First-principles data

C7H7Cl2NO2S (P-1, #2); r²SCAN+rVV10; VB1–VB2 splitting 0.30 eV
wurtzite boron monophosphide (P63mc, #186); r2SCAN; magnetic moment 0.00 Bohr magnetons per atom
C6H14S2Te (P-1, #2); r²SCAN+rVV10; Te 5p PDOS per atom integrated over occupied states 3.8; mean energy of the filled tellurium 5p states measured from the valence band edge -1.91 eV; S 3p PDOS per atom integrated over occupied states 4.3; mean energy of the filled sulfur 3p states measured from the valence band edge -2.28 eV
AlCa2Ge (Amm2, #38); r2SCAN; Al 3p PDOS per atom integrated over occupied states 2.8; mean energy of the filled aluminum 3p states measured from the Fermi level -1.85 eV; Ge 4s PDOS per atom integrated over occupied states 1.5; mean energy of the filled germanium 4s states measured from the Fermi level -8.24 eV; Ge 4p PDOS per atom integrated over occupied states 3.8; mean energy of the filled germanium 4p states measured from the Fermi level -2.02 eV